Simulation summary

- tetragonal Ta2Ni9Ag (P4/mmm): r²SCAN N(EF) 0.26 per eV per atom
- orthorhombic Rh2Si (Pnma): r²SCAN N(EF) 0.75 per eV per atom
- tetragonal Ni15CuZn4 (P4/mmm): r²SCAN N(EF) 0.69 per eV per atom
- orthorhombic FeRh2B (Pnma): r²SCAN N(EF) 0.43 per eV per atom
- tetragonal Ba3In2 (I4/mmm): r²SCAN N(EF) 0.42 per eV per atom
- cubic Cu3MgCo4O12 (Im-3): r2SCAN+U N(EF) 0.35 per eV per atom
- tetragonal Zr2Si2SeS (P4mm): r²SCAN N(EF) 0.097 per eV per atom
- rhombohedral La3Ag2Al7 (R-3m): r²SCAN N(EF) 0.41 per eV per atom
- ScNi2Al2 (P4/nmm): r²SCAN N(EF) 0.54 per eV per atom
- tetragonal Ti10ZnSb5 (I422): r²SCAN N(EF) 0.82 per eV per atom
- orthorhombic Hf5Ir2In4 (Pbam): r²SCAN N(EF) 0.24 per eV per atom
- orthorhombic SrCaPd2In4 (Amm2): r²SCAN N(EF) 0.36 per eV per atom
- cubic MgSc5Se8 (F-43m): r2SCAN+rVV10 N(EF) 0.41 per eV per atom
- tetragonal ordered Hf0.2Ti0.8Zn (P4/mmm): r²SCAN N(EF) 0.25 per eV per atom
- orthorhombic vanadium-gallium (V3Ga) (Cmcm): r²SCAN N(EF) 0.49 per eV per atom
- hexagonal ScNbC2 (P63/mmc): r²SCAN N(EF) 0.16 per eV per atom
- MgScZrS4 (Imma): r²SCAN N(EF) 0.37 per eV per atom
- monoclinic ZnIn6Sn2 (C2/m): r²SCAN N(EF) 0.42 per eV per atom
- tetragonal Zr4Ni3Al16 (P4/mmm): r²SCAN N(EF) 0.40 per eV per atom
- orthorhombic BaPt5Au7 (Imm2): r²SCAN N(EF) 0.45 per eV per atom
- La3FeBi (P63/mmc): r2SCAN+rVV10 N(EF) 0.69 per eV per atom
- ScCo4Ge6 (I-42m): r²SCAN N(EF) 0.46 per eV per atom
- Ca2Pd5P2 (P4/mmm): r²SCAN N(EF) 0.24 per eV per atom
- Sr2CaPd (Pnma): r²SCAN N(EF) 0.60 per eV per atom